DFT results

When δ-NbN (100) with a cubic LaAlO₃ (110) overlayer is calculated with r2SCAN+rVV10 (remark: an idealized interface; this method failed its lab check), the inverse interfacial capacitance density in the static limit is -0.3 m²/F and the additional equivalent oxide thickness (EOT) including ionic relaxation is -0.1 Å.